| crystal | symmetry | case | theory | remark | result |
|---|---|---|---|---|---|
| Y₂ScGe₂(100) surface | P4/mbm | 10.9 Å film | HSE06 | - | work function φ 2.99 eV |
| Na₃Cd₂AsO₆ | C2/m | substitutional fluorine on the oxygen site, site 8j at 0.21 0.36 0.71 | r2SCAN with HSE06 band edges | further charges may be stable | number of unpaired electrons in the +1 charge state 0.00; number of unpaired electrons in the 0 charge state 1 |
| Mn2AlB2 | P4/mbm | - | r2SCAN | - | net magnetization 0.00 μB/atom |
| RbNb3O8 | Pmmn | - | r2SCAN | - | closest Nb–O contact distance 1.75 Å; closest Rb–O contact distance 2.79 Å |